First-principles data

Crystal	Space group	System	Functional	Remark	Net magnetic moment [μB per atom]
Fe3NiB4	Imm2	-	GGA-PBEsol	-	0.4
Y2O2Se (yttrium oxyselenide)	P-3m1, #164	-	r2SCAN+rVV10	-	0.0
Co4NiGa5	P4/mmm, #123	-	r²SCAN	-	0.0
Ru2OF5	P3121, #152	-	r²SCAN	-	0.0
Mn2NiRh5	Pbam, #55	-	r²SCAN	-	0.0
Y3CrPd12	P4/mmm, #123	-	r²SCAN	-	0.0
Zn2GeTe4	I-4, #82	-	r²SCAN	-	0.0
Ir2Si3Te3	R-3, #148	-	r2SCAN+rVV10	-	0.0
BiAsS3	P212121, #19	-	r2SCAN+rVV10	-	0.0
URuGa	P-62m, #189	uniaxial strain ε = +2.25% along [0001]	AM05	-	0.5
TlNpF5	Immm, #71	-	r2SCAN+U	-	0.0
CaCo3O(PO4)3	P21/m	-	r2SCAN+U	-	0.0
Ba11Cd6Sb12	C2/m, #12	-	r2SCAN+rVV10	-	0.0
VMnGe	P-62m	-	r²SCAN	-	0.0
GdCo2Ge2	I4/mmm, #139	sheared by +4.5% between the [001] and [100] axes	PBEsol+SOC	-	0.0
Gd2Ni2In	P4/mbm, #127	-	r²SCAN	-	2.9
BiScSnO5	P21/c, #14	-	r2SCAN+rVV10	-	0.0
UPu2Cl8	C2/m, #12	-	r2SCAN+rVV10	-	0.7
Cu7Mn11O24	P1, #1	-	r2SCAN+U	-	0.9
Na2HgGe	Cmcm, #63	-	r2SCAN+rVV10	-	0.0
ScIn3Se6	C2/m	-	r2SCAN+rVV10	-	0.0
LaEuPt2	Amm2	-	r²SCAN	-	1.8
BaIrO4	P-1, #2	-	r²SCAN	-	0.0
Ti3Co2Cu	P4/mmm, #123	+3% (001) biaxial strain, out-of-plane dimension fixed	r²SCAN	doubtful	0.2